DFT results

DFT-HSE06 run on Cs2In2(Te4O10)(TeO3)2(012) surface in P-1, top layer O, then half a layer of Te, O, O and O, from the bulk band edges finished: surface electron affinity = 2.5 eV
DFT-r2SCAN run on calcite calcium carbonate(10-11) surface, top layer half a layer of CaO2, then CO, from the bulk band edges finished: surface electron affinity = 0.5 eV
DFT-HSE06 run on Ca3AlSb3 in Pnma, (101) surface, ending in half a plane of Ca2Sb2 over Ca, from the bulk band edges finished: surface electron affinity = 2.5 eV
r²SCAN+D3(BJ)+SOC run on ZrPt2S6 in C2/m, free-standing 2D crystal, 1L nanosheet finished: surface electron affinity = 4.8 eV
r²SCAN+rVV10 run on Mg2Cd2TeSe3(30-1) surface in C2, top layer Mg2Cd2TeSe3, then Mg2Cd2TeSe3, from the bulk band edges finished: surface electron affinity = 4.2 eV
r²SCAN+U run on Ruddlesden-Popper Sr3Mn2O7(001) surface, top layer O, then Sr, from the bulk band edges finished: surface electron affinity = 2.6 eV
DFT-HSE06 run on Ba3In2O5F2(105) surface in I4/mmm, top layer half a layer of BaIn2O2, then Ba, from the bulk band edges finished: surface electron affinity = 0.7 eV
DFT-HSE06 run on C16H36Ag2N4O5 in C2, (20-1) surface, ending in H over H and CH5N, from the bulk band edges finished: surface electron affinity = 0.1 eV